FeCo₂Ge (space group P4/mmm) was studied in DFT (LDA) (remark: doubtful: it includes the strain energy of another functional's geometry), where its mixing energy relative to Fe₃Ge and Co₃Ge in the Pm3̄m structure equals -36.15 meV/atom.